LiNbSeS (R3m, no. 160); r²SCAN+rVV10; magnetic moment per formula unit 0.00 μB
Ca2Bi12Se7S14 (R-3); r²SCAN+rVV10; magnetic moment 0.00 μB/formula unit
Rb15Sc7Ir8O30 (C2/m, no. 12); HSE; total spin moment 0.00 μB per formula unit
NpNi2 (Fd-3m, no. 227); rVV10 (remark: other calculations of this phase find no net moment); magnetic moment 3.89 μB/formula unit
zirconium silicon telluride (P4/nmm, no. 129); optB86b-vdW; total magnetic moment per formula unit 0.00 μ_B
Hf3Ti2Cu3 (Immm, no. 71); r²SCAN; magnetic moment per formula unit 0.00 μB
Tl2Si2O7 (P2_1/c, no. 14); r²SCAN; net magnetic moment 0.00 μB per formula unit
Cs2TlYBr6 (Fm-3m); r²SCAN+rVV10; net magnetic moment 0.00 μB per formula unit
La2Pd2O5 (P4_2/m, no. 84); r²SCANh; total magnetic moment 0.00 μB/formula unit
Bi2CuInO6 (Pbca, no. 61); r²SCAN+rVV10; net magnetic moment 0.00 μB per formula unit
Y2Se (Cmcm, no. 63); r²SCAN+rVV10; magnetic moment per formula unit 0.00 μB
Nb4Mn5Ge3 (C2/m, no. 12); r²SCAN; total magnetic moment 0.00 μB/formula unit